Zr10Ge7 (P-31m) was studied in r2SCAN, where its phonon energy below which half of the resistivity at 77 K lies equals 15 meV.